Within r²SCAN+rVV10, glassy Hf0.9Ba0.1O1.9 (remark: a learned potential made the glass; this method failed its lab check; its conductivities tend to be low) is found to have a Allen-Feldman thermal conductivity (600 K) of 0.900 W/(m K).